Calculated properties

compound & symmetry & system & method & result \\
\hline
La2CuO4 & Cmce & double counting: following, kelvin: 600 & PBEsol+DMFT at 600 K & minimum of the magnetic-ion character at the VBM and at the CBM (DMFT, 0 if gapless or if the gap is set by a wide band) 70 % \\
Ni$_{3}$Cu & R$\bar{3}$m, No. 166 & u: 7.3, double counting: fixed, kelvin: 600 & PBEsol+DMFT at 600 K with U = 7.3 eV and a fixed double counting & minimum of the magnetic-ion character at the VBM and at the CBM (DMFT, 0 if gapless or if the gap is set by a wide band) 0.0 % \\
ZnFeOCl3 & P-4m2 & double counting: following, kelvin: 600 & PBEsol+DMFT at 600 K & minimum of the magnetic-ion character at the VBM and at the CBM (DMFT, 0 if gapless or if the gap is set by a wide band) 32 % \\
BaNi2S2 & I4/mmm & double counting: fixed, kelvin: 600 & PBEsol+DMFT at 600 K with a fixed double counting & minimum of the magnetic-ion character at the VBM and at the CBM (DMFT, 0 if gapless or if the gap is set by a wide band) 0.0 % \\
KMnO₂ & Pmmn, No. 59 & double counting: following, kelvin: 600 & PBEsol+DMFT at 600 K & minimum of the magnetic-ion character at the VBM and at the CBM (DMFT, 0 if gapless or if the gap is set by a wide band) 64 % \\
Mg$_{3}$NiMn$_{2}$O$_{6}$ & P$\bar{3}$m1, No. 164 & double counting: following, kelvin: 600 & PBEsol+DMFT at 600 K & minimum of the magnetic-ion character at the VBM and at the CBM (DMFT, 0 if gapless or if the gap is set by a wide band) 23 % \\
Fe$_{5}$CoB$_{2}$ & C2/m, No. 12 & double counting: fixed, kelvin: 1200 & PBEsol+DMFT at 1200 K with a fixed double counting & minimum of the magnetic-ion character at the VBM and at the CBM (DMFT, 0 if gapless or if the gap is set by a wide band) 0.0 % \\
RuPt$_{3}$ & Pm$\bar{3}$m, No. 221 & double counting: fixed, kelvin: 600 & PBEsol+DMFT at 600 K with a fixed double counting & minimum of the magnetic-ion character at the VBM and at the CBM (DMFT, 0 if gapless or if the gap is set by a wide band) 0.0 % \\
cobalt fluorosilicate & R$\bar{3}$, No. 148 & double counting: following, kelvin: 1200 & PBEsol+DMFT at 1200 K & minimum of the magnetic-ion character at the VBM and at the CBM (DMFT, 0 if gapless or if the gap is set by a wide band) 90 % \\
Sr$_{3}$Fe$_{2}$AlO$_{8}$ & Pmmm, No. 47 & double counting: fixed, kelvin: 600 & PBEsol+DMFT at 600 K with a fixed double counting & minimum of the magnetic-ion character at the VBM and at the CBM (DMFT, 0 if gapless or if the gap is set by a wide band) 0.0 % \\
TaCo$_{2}$Ni & P4/mmm, No. 123 & double counting: fixed, kelvin: 600 & PBEsol+DMFT at 600 K with a fixed double counting & minimum of the magnetic-ion character at the VBM and at the CBM (DMFT, 0 if gapless or if the gap is set by a wide band) 0.0 % \\
GdFe$_{4}$Ga$_{2}$Al$_{6}$ & Immm, No. 71 & double counting: fixed, kelvin: 600 & PBEsol+DMFT at 600 K with a fixed double counting & minimum of the magnetic-ion character at the VBM and at the CBM (DMFT, 0 if gapless or if the gap is set by a wide band) 0.0 % \\
TiVSn & P$\bar{3}$m1, No. 164 & double counting: fixed, kelvin: 600 & PBEsol+DMFT at 600 K with a fixed double counting & minimum of the magnetic-ion character at the VBM and at the CBM (DMFT, 0 if gapless or if the gap is set by a wide band) 0.0 % \\
Li$_{2}$FeN$_{2}$ & Ibam, No. 72 & double counting: following, kelvin: 600 & PBEsol+DMFT at 600 K & minimum of the magnetic-ion character at the VBM and at the CBM (DMFT, 0 if gapless or if the gap is set by a wide band) 0.0 %; mean long-time local moment on iron in dynamical mean-field theory 1.2 Bohr magnetons \\
Mn$_{2}$Fe$_{2}$SiP & P$\bar{6}$, No. 174 & double counting: fixed, kelvin: 600 & PBEsol+DMFT at 600 K with a fixed double counting & minimum of the magnetic-ion character at the VBM and at the CBM (DMFT, 0 if gapless or if the gap is set by a wide band) 0.0 % \\
MnTcO$_{3}$ & R$\bar{3}$, No. 148 & double counting: following, kelvin: 600 & PBEsol+DMFT at 600 K & minimum of the magnetic-ion character at the VBM and at the CBM (DMFT, 0 if gapless or if the gap is set by a wide band) 68 % \\